Computed values

We ran DFT (r2SCAN) on orthorhombic PuRuAsH2 (Cmcm) and found that its L* value is 73, its CIE 1976 a* coordinate is -1, its CIE 1976 b* coordinate is 7 and its C* (CIELAB color) is 7. When SrIn4 (Cmcm) is calculated with DFT (r2SCAN), the L* value is 89, the CIE 1976 a* coordinate is 0.00, the CIE 1976 b* coordinate is 0.00 and the C* (CIELAB color) is 0.00.